First-principles data

Ta24NbW7 intermetallic [Fmmm, No. 69], Nb at infinite dilution
functional: r2SCAN
remark: with the Nb on Ta
dopant heat of solution ΔH_sol: 0.01 eV
enthalpy of solution of the dopant at saturation: 0.01 eV
ΔV per solute atom: -0.2 Å³
solute-vacancy binding energy: 0.03 eV